Computed values

r²SCAN run on Ba2Au4Zn3Al [P-4m2, No. 115] finished: single-crystal elastic constant C11 = 102 GPa, single-crystal elastic constant C12 = 33.0 GPa, single-crystal elastic constant C13 = 60.4 GPa, single-crystal elastic constant C33 = 85.7 GPa, single-crystal elastic constant C44 = 24.1 GPa, single-crystal elastic constant C66 = 3.2 GPa
r²SCAN run on Mg2CuIn2 [Ibam, No. 72] (remark: elastically unstable) finished: single-crystal elastic constant C11 = 58.5 GPa, single-crystal elastic constant C12 = 43.9 GPa, single-crystal elastic constant C13 = 37.1 GPa, single-crystal elastic constant C22 = 95.7 GPa, single-crystal elastic constant C23 = 31.4 GPa, single-crystal elastic constant C33 = 63.5 GPa
r2SCAN+rVV10 run on Cr2TiTe4 [C2/m, No. 12] finished: single-crystal elastic constant C11 = 95.0 GPa, single-crystal elastic constant C12 = 31.8 GPa, single-crystal elastic constant C13 = 32.1 GPa, single-crystal elastic constant C22 = 108 GPa, single-crystal elastic constant C23 = 41.9 GPa, single-crystal elastic constant C33 = 114 GPa
r²SCAN run on Ba2In3Ga4Sn [P-4m2, No. 115] finished: single-crystal elastic constant C11 = 63.4 GPa, single-crystal elastic constant C12 = 41.9 GPa, single-crystal elastic constant C13 = 31.0 GPa, single-crystal elastic constant C33 = 80.9 GPa, single-crystal elastic constant C44 = 34.3 GPa, single-crystal elastic constant C66 = 25.1 GPa
r2SCAN+rVV10 run on HgIn2Te2 [P2_1/m, No. 11] (remark: elastically unstable) finished: single-crystal elastic constant C11 = 78.3 GPa, single-crystal elastic constant C12 = 17.2 GPa, single-crystal elastic constant C13 = 29.9 GPa, single-crystal elastic constant C22 = 61.3 GPa, single-crystal elastic constant C23 = 30.1 GPa, single-crystal elastic constant C33 = 65.0 GPa
r²SCAN run on Li2TeO4 [P4122] finished: single-crystal elastic constant C11 = 140 GPa, single-crystal elastic constant C12 = 37.8 GPa, single-crystal elastic constant C13 = 52.6 GPa, single-crystal elastic constant C33 = 112 GPa, single-crystal elastic constant C44 = 60.6 GPa, single-crystal elastic constant C66 = 34.2 GPa
r²SCAN run on Ba8CuSi16 [Pm] finished: single-crystal elastic constant C44 = 19.6 GPa, single-crystal elastic constant C55 = 25.0 GPa, single-crystal elastic constant C66 = 22.8 GPa, single-crystal elastic constant C15 = 1.6 GPa, single-crystal elastic constant C25 = 0.5 GPa, single-crystal elastic constant C35 = 2.9 GPa
r²SCAN run on neodymium dihydroxychloride [P2_1/m, No. 11] finished: single-crystal elastic constant C44 = 38.5 GPa, single-crystal elastic constant C55 = 14.5 GPa, single-crystal elastic constant C66 = 47.5 GPa, single-crystal elastic constant C15 = -5.0 GPa, single-crystal elastic constant C25 = 4.2 GPa, single-crystal elastic constant C35 = -2.1 GPa
r2SCAN+U run on MnFeF5·2H2O [Imma, No. 74] finished: single-crystal elastic constant C44 = 31.5 GPa, single-crystal elastic constant C55 = 27.5 GPa, single-crystal elastic constant C66 = 34.6 GPa
r²SCAN run on SrIr2Al5 [Immm, No. 71] finished: single-crystal elastic constant C44 = 36.5 GPa, single-crystal elastic constant C55 = 45.1 GPa, single-crystal elastic constant C66 = 65.0 GPa
r2SCAN+rVV10 run on C7H13ClOPdS [P-1, No. 2] finished: single-crystal elastic constant C11 = 22.9 GPa, single-crystal elastic constant C12 = 6.3 GPa, single-crystal elastic constant C13 = 10.9 GPa, single-crystal elastic constant C22 = 26.6 GPa, single-crystal elastic constant C23 = 9.9 GPa, single-crystal elastic constant C33 = 26.2 GPa
r2SCAN+rVV10 run on CsHoZnSe3 [Cmcm] finished: single-crystal elastic constant C11 = 73.3 GPa, single-crystal elastic constant C12 = 16.5 GPa, single-crystal elastic constant C13 = 12.1 GPa, single-crystal elastic constant C22 = 39.4 GPa, single-crystal elastic constant C23 = 12.4 GPa, single-crystal elastic constant C33 = 90.2 GPa
r²SCAN run on HfZr3Zn8 [P3m1, No. 156] finished: single-crystal elastic constant C11 = 214 GPa, single-crystal elastic constant C12 = 66.7 GPa, single-crystal elastic constant C13 = 69.1 GPa, single-crystal elastic constant C33 = 203 GPa, single-crystal elastic constant C44 = 72.1 GPa, single-crystal elastic constant C14 = 0.5 GPa
r²SCAN run on Pr3ReO7 [Cmcm, No. 63] finished: single-crystal elastic constant C11 = 286 GPa, single-crystal elastic constant C12 = 105 GPa, single-crystal elastic constant C13 = 122 GPa, single-crystal elastic constant C22 = 189 GPa, single-crystal elastic constant C23 = 56.2 GPa, single-crystal elastic constant C33 = 268 GPa
r2SCAN+rVV10 run on As2Te3O11 [P-1] finished: single-crystal elastic constant C45 = -8.5 GPa, single-crystal elastic constant C46 = -9.0 GPa, single-crystal elastic constant C56 = 12.2 GPa
r²SCAN run on Co3Si4 [C2/m] finished: single-crystal elastic constant C46 = 14.1 GPa
r²SCAN run on CoNi [P-6m2] finished: single-crystal elastic constant C11 = 380 GPa, single-crystal elastic constant C12 = 182 GPa, single-crystal elastic constant C13 = 125 GPa, single-crystal elastic constant C33 = 409 GPa, single-crystal elastic constant C44 = 84.8 GPa
r²SCAN run on Lu3Ni2Ge3 [Cmcm, No. 63] finished: single-crystal elastic constant C11 = 222 GPa, single-crystal elastic constant C12 = 66.9 GPa, single-crystal elastic constant C13 = 71.1 GPa, single-crystal elastic constant C22 = 198 GPa, single-crystal elastic constant C23 = 57.3 GPa, single-crystal elastic constant C33 = 202 GPa
r2SCAN+rVV10 and r2SCAN run on C4H2N5O6Rb [Pc, No. 7] finished: single-crystal elastic constant C46 = 1.4 GPa
r²SCAN run on RuPd4 [I4/m, No. 87] finished: single-crystal elastic constant C11 = 251 GPa, single-crystal elastic constant C12 = 139 GPa, single-crystal elastic constant C13 = 158 GPa, single-crystal elastic constant C33 = 222 GPa, single-crystal elastic constant C44 = 99.2 GPa, single-crystal elastic constant C66 = 71.4 GPa
r²SCAN run on dicobalt arsenide [Amm2, No. 38] finished: single-crystal elastic constant C11 = 232 GPa, single-crystal elastic constant C12 = 118 GPa, single-crystal elastic constant C13 = 109 GPa, single-crystal elastic constant C22 = 286 GPa, single-crystal elastic constant C23 = 145 GPa, single-crystal elastic constant C33 = 296 GPa
r²SCAN run on LaPt2GeSb [P21/m] finished: single-crystal elastic constant C44 = 43.4 GPa, single-crystal elastic constant C55 = 50.2 GPa, single-crystal elastic constant C66 = 18.2 GPa, single-crystal elastic constant C15 = 10.7 GPa, single-crystal elastic constant C25 = -3.7 GPa, single-crystal elastic constant C35 = 2.7 GPa
r2SCAN+rVV10 run on niobium(IV) telluride [Fmm2, No. 42] (remark: elastically unstable) finished: single-crystal elastic constant C11 = 104 GPa, single-crystal elastic constant C12 = 14.1 GPa, single-crystal elastic constant C13 = 31.1 GPa, single-crystal elastic constant C22 = 29.5 GPa, single-crystal elastic constant C23 = 6.6 GPa, single-crystal elastic constant C33 = 101 GPa
r2SCAN+rVV10 run on C8H8O2 [P-1, No. 2] finished: single-crystal elastic constant C24 = -8.5 GPa, single-crystal elastic constant C25 = 3.5 GPa, single-crystal elastic constant C26 = -3.3 GPa, single-crystal elastic constant C34 = -19.6 GPa, single-crystal elastic constant C35 = 8.1 GPa, single-crystal elastic constant C36 = -9.9 GPa